Calculated properties

1. rhombohedral La2Si2Te [R-3m]: r²SCAN unit cell volume (hexagonal axes) 398.7 Å³, number of atoms in the cell 15
2. CoNi14Pd [Amm2]: r²SCAN unit-cell volume 348.5 Å³, number of formula units Z 2
3. La3NTeSe [P21/m]: r²SCAN+rVV10 conventional cell volume (12 atoms) 364.6 Å³
4. orthorhombic ferric antimonate (FeSbO4) [F222]: MACE-MPA-0 (machine-learned potential) unit cell volume 311.0 Å³, number of atoms in the cell 24
5. tetragonal barium titanium oxide: GGA-PBEsol unit cell volume (Z = 1) 63.28 Å³
6. tetragonal La2Ni3IrGa4 [P-4m2]: r²SCAN unit cell volume 176.5 Å³, number of atoms in the cell 10
7. triclinic Zr2SiO6 [P-1]: r²SCAN cell volume V (72 atoms) 746.6 Å³
8. rhombohedral TiCrC2 [R-3m]: PET-OMat-S (machine-learned potential) cell volume (hexagonal axes) 111.5 Å³, number of atoms in the cell 12